Ge6Pd20Sr3 (Fm-3m) by r2SCAN → 4d-projected local density of states at the Fermi level per eV per strontium atom 0.26, 4d-projected local density of states at the Fermi level per eV per palladium atom 0.23, 4s-projected local density of states at the Fermi level per eV per germanium atom 0.028, 4p-projected local density of states at the Fermi level per eV per germanium atom 0.45